Q: What does r2SCAN give for a (112̄3)-oriented surface of rhombohedral RuPb₂CaO₆ (R3̄)?
A: The γ_surf is 0.8 J m⁻².

Q: What does r2SCAN give for the (100) surface of CaCu2GeS4 (I-42m) (11.6 Å film)?
A: The γ_surf is 0.7 J m⁻².

Q: What does r2SCAN give for a (013)-oriented surface of orthorhombic CuFe₂Ge₂ (Pmma)?
A: The γ_surf is 1.5 J m⁻².

Q: What does LDA give for a (101)-oriented surface of tetragonal Ti₂Si (I4/mcm)?
A: The γ_surf is 2.5 J m⁻².

Task: estimate the r2SCAN result for the (201) surface of HfRhSi (Pnma).
Answer: γ_surf 2.4 J m⁻²

Task: estimate the PBEsol result for a (112)-oriented surface of monoclinic Ag₄Cs₇ (C2/m).
Answer: γ_surf 0.1 J m⁻²

Q: What does r2SCAN give for a (110)-oriented surface of monoclinic Al₂SeS₂ (Cc) (remark: may be polar)?
A: The γ_surf is 0.5 J m⁻².

Q: What does r2SCAN give for the (02-21) surface of Ag3CuO2 (R-3m) (ending in O over Ag3Cu)?
A: The γ_surf is 0.5 J m⁻².

Q: What does r²SCAN+rVV10 give for a (001)-oriented surface of monoclinic VTlCl₆ (C2/c)?
A: The γ_surf is 0.2 J m⁻².

Task: estimate the r2SCAN result for a (311)-oriented surface of cubic RhMnTi₂ (Fm3̄m) (spin-restricted).
Answer: γ_surf 3.0 J m⁻²

Q: What does r2SCAN give for a (101)-oriented surface of tetragonal DyPS₄ (I4₁/acd) (terminated by 3 S over Dy₂S₂)?
A: The γ_surf is 0.3 J m⁻².

Q: What does SevenNet-0 (machine-learned potential) give for a (100)-oriented surface of orthorhombic SnAl₂Sr₃Ge (Imm2) (4.3-Å-thick slab)?
A: The γ_surf is 0.6 J m⁻².

Q: What does r2SCAN give for a (011)-oriented surface of orthorhombic gallium monoxide (GaO) (Aea2) (remark: may be polar)?
A: The γ_surf is 1.3 J m⁻².

Task: estimate the r²SCAN+rVV10 result for a (001)-oriented surface of tetragonal Bi₆Sm₅ (P4/nmm).
Answer: γ_surf 0.5 J m⁻²

Q: What does r2SCAN give for a (0001)-oriented surface of layered lithium niobite?
A: The γ_surf is 1.1 J m⁻².

Q: What does PBEsol give for a (100)-oriented surface of cubic copper (Cu) (Fm3̄m)?
A: The γ_surf is 1.8 J m⁻².
In the lab, it shows a surface energy of 1.7 J/m² (single crystal, (100) face, 300 K).

Task: estimate the r2SCAN result for the (011) surface of V3N2 (Pmn21).
Answer: γ_surf 2.5 J m⁻²

Q: What does HSE06 give for a (001)-oriented surface of monoclinic LiPoO₂Br (P2₁/m) (14.3-Å-thick slab)?
A: The γ_surf is 0.8 J m⁻².

Q: What does PBEsol give for a (100)-oriented surface of tetragonal Al₃Co₄Ta (I4/mmm) (10.2-Å-thick slab)?
A: The γ_surf is 2.3 J m⁻².

Task: estimate the PBEsol result for a (010)-oriented surface of monoclinic AlCu₂Co (C2/m) (5.4-Å-thick slab).
Answer: γ_surf 2.2 J m⁻²

Q: What does r²SCAN+U give for a (21̄1̄4)-oriented surface of trigonal ZrCrSbO₆ (P3̄1c)?
A: The γ_surf is 1.5 J m⁻².

Task: estimate the r2SCAN result for a (101)-oriented surface of triclinic Sc₇Ac₈YO₂₄ (P1̄).
Answer: γ_surf 1.3 J m⁻²

Q: What does r²SCAN+rVV10 give for a (213̄0)-oriented surface of hexagonal Bi₃Sc₄Te (P6₃/mmc)?
A: The γ_surf is 1.0 J m⁻².

Task: estimate the r2SCAN result for a (112̄0)-oriented surface of hexagonal CoPaGe (P6₃mc) (spin-restricted).
Answer: γ_surf 1.7 J m⁻²